compound  symmetry  functional  result  observed
tetragonal LiMnO2  I41/amd  r2SCAN+U  shear modulus G 72.6 GPa; Young's modulus 179 GPa; Poisson ratio 0.24; density 4.22 g/cm3; inverse volume compressibility 101 GPa; universal elastic anisotropy index 1.3  LiMnO2 (orthorhombic, Pmmn): density = 4.2 g/cm³
thiospinel CoRh2S4  Fd-3m  r²SCAN  shear modulus G 51.7 GPa; Young's modulus 133 GPa; Poisson ratio 0.29; density 5.51 g/cm3; inverse volume compressibility 106 GPa; universal elastic anisotropy index 0.00  -
La2Ni2Al  Immm  r²SCAN  shear modulus G 23.5 GPa; Young's modulus 63.7 GPa; Poisson ratio 0.36; density 6.72 g/cm3; inverse volume compressibility 72.7 GPa; universal elastic anisotropy index 0.32  -
Nb6Cr5Al  Immm  r²SCAN  shear modulus G 59.8 GPa; Young's modulus 159 GPa; Poisson ratio 0.33; density 7.73 g/cm3; inverse volume compressibility 158 GPa  -
FeIn2Te4  I-4  r2SCAN+rVV10  shear modulus G 15.3 GPa; Young's modulus 39.2 GPa; Poisson ratio 0.28; density 5.65 g/cm3; inverse volume compressibility 29.6 GPa; universal elastic anisotropy index 1.1  -
Zr2TiNbO  P4/mmm  r²SCAN  shear modulus G 68.8 GPa; Young's modulus 180 GPa; Poisson ratio 0.30; density 6.71 g/cm3; inverse volume compressibility 153 GPa; universal elastic anisotropy index 0.05  -
V2NiRu  P4/mmm  r²SCAN  shear modulus G 80.4 GPa; Young's modulus 215 GPa; Poisson ratio 0.34; density 8.63 g/cm3; inverse volume compressibility 215 GPa; universal elastic anisotropy index 1.6  -
Zr2CoPt3Si4  P-4m2  r²SCAN  shear modulus G 91.2 GPa; Young's modulus 235 GPa; Poisson ratio 0.29; density 10 g/cm3; inverse volume compressibility 182 GPa; universal elastic anisotropy index 0.12  -
Sc3ZnGa3Ge2  P-62m  r²SCAN  shear modulus G 45.2 GPa; Young's modulus 116 GPa; Poisson ratio 0.29; density 5.83 g/cm3; inverse volume compressibility 91.5 GPa; universal elastic anisotropy index 0.06  -
Ho2Pd2Pb  P4/mbm  r²SCAN  shear modulus G 32.6 GPa; Young's modulus 87.5 GPa; Poisson ratio 0.34; density 11.4 g/cm3; inverse volume compressibility 93.4 GPa; universal elastic anisotropy index 0.06  -
Fe2NbIn  P4/mmm  r²SCAN  shear modulus G 72.7 GPa; Young's modulus 185 GPa; Poisson ratio 0.27; density 8.63 g/cm3; inverse volume compressibility 134 GPa; universal elastic anisotropy index 1.1  -
Ba3SrBi2S  Immm  r2SCAN+rVV10  shear modulus G 17.8 GPa; Young's modulus 45.1 GPa; Poisson ratio 0.26; density 5.36 g/cm3; inverse volume compressibility 31.8 GPa; universal elastic anisotropy index 1.4  -
V3Ir2Pt  P4/mmm  r²SCAN  shear modulus G 131 GPa; Young's modulus 337 GPa; Poisson ratio 0.29; density 14.6 g/cm3; inverse volume compressibility 266 GPa; universal elastic anisotropy index 0.81  -
CaScSb  P4/nmm  r2SCAN+rVV10  shear modulus G 35.9 GPa; Young's modulus 88.1 GPa; Poisson ratio 0.23; density 4.24 g/cm3; inverse volume compressibility 53.5 GPa; universal elastic anisotropy index 0.19  -
Y6NiSn2  P-62m  r²SCAN  shear modulus G 23.9 GPa; Young's modulus 63.5 GPa; Poisson ratio 0.33; density 5.58 g/cm3; inverse volume compressibility 61.7 GPa; universal elastic anisotropy index 4.4  -
Sm2NiGeRu2O12  P312  r2SCAN+rVV10  shear modulus G 70 GPa; Young's modulus 185 GPa  -
Mg14AlSn  P-6m2  r²SCAN  shear modulus G 19 GPa; Young's modulus 48.8 GPa  -
Ba3ZrNb2O9  P-3m1  r²SCAN  shear modulus G 95 GPa  -
GeNb3(PO4)6  R3  r²SCAN  shear modulus G 42.9 GPa; Young's modulus 105 GPa; Poisson ratio 0.22; density 3.28 g/cm3; inverse volume compressibility 61.9 GPa; universal elastic anisotropy index 1.6  -
Mn3InC  Pm-3m  r²SCAN  shear modulus G 69.0 GPa; Young's modulus 172 GPa; Poisson ratio 0.25; density 7.10 g/cm3; inverse volume compressibility 114 GPa; universal elastic anisotropy index 0.16  -
AgBi2IrO6  R3  r²SCAN  shear modulus G 20.6 GPa; Young's modulus 57.4 GPa; Poisson ratio 0.39; density 9.50 g/cm3; inverse volume compressibility 71.1 GPa; universal elastic anisotropy index 1.7  -
Zr5Fe4Ag  P4/mmm  r²SCAN  shear modulus G 42.5 GPa; Young's modulus 114 GPa; Poisson ratio 0.34; density 7.66 g/cm3; inverse volume compressibility 120 GPa; universal elastic anisotropy index 0.64  -
Rb2SiH2F4  C2/m  r²SCAN  shear modulus G 12.3 GPa; Young's modulus 31.8 GPa; Poisson ratio 0.29; density 3.45 g/cm3; inverse volume compressibility 23.3 GPa; universal elastic anisotropy index 2.7  -
Ti7GeO16  Pc  r²SCAN  shear modulus G 98 GPa; Young's modulus 259 GPa  -
Ni9Si2Sb  P4/mmm  r²SCAN  shear modulus G 102 GPa; Young's modulus 265 GPa; Poisson ratio 0.30; density 8.79 g/cm3; inverse volume compressibility 219 GPa; universal elastic anisotropy index 0.19  -
ScZrBi  P4/nmm  r²SCAN  shear modulus G 32.7 GPa; Young's modulus 86.6 GPa; Poisson ratio 0.32; density 7.82 g/cm3; inverse volume compressibility 79.9 GPa; universal elastic anisotropy index 1.2  -
Li4Ni5O10  P-1  r²SCAN  shear modulus G 72 GPa; Young's modulus 181 GPa  -
Sr2CaLaSe4  P2/m  r2SCAN+rVV10  shear modulus G 34.1 GPa; Young's modulus 84.7 GPa; Poisson ratio 0.24; density 4.88 g/cm3; inverse volume compressibility 55.1 GPa; universal elastic anisotropy index 1.1  -
Ba4RhAgZn2  P-6m2  r2SCAN+rVV10  shear modulus G 5.3 GPa; Young's modulus 14.4 GPa; Poisson ratio 0.37; density 4.89 g/cm3; inverse volume compressibility 17.2 GPa; universal elastic anisotropy index 2.4  -
Ca3Cu4Zn4  I-43m  r²SCAN  shear modulus G 27.6 GPa; Young's modulus 72.8 GPa; Poisson ratio 0.32; density 5.07 g/cm3; inverse volume compressibility 66.9 GPa; universal elastic anisotropy index 0.07  -
Ti11Se4  C2/m  r²SCAN  shear modulus G 71.1 GPa; Young's modulus 179 GPa; Poisson ratio 0.26; density 5.62 g/cm3; inverse volume compressibility 123 GPa; universal elastic anisotropy index 0.17  -
Mn4Ge  C2/m  r²SCAN  shear modulus G 47 GPa; Young's modulus 117 GPa  -